Computed values

| Formula | Space group | Functional | Result |
|---|---|---|---|
| cesium copper gallium iodide Cs2CuGaI6 | No. 44 | r2SCAN+rVV10 | volume of the conventional unit cell 826.4 Å³; number of atoms in the cell 20 |
| cesium sodium gold telluride CsNaAu2Te2 | No. 72 | vdW-DF3-opt2 | cell volume (24 atoms) 843.1 Å³ |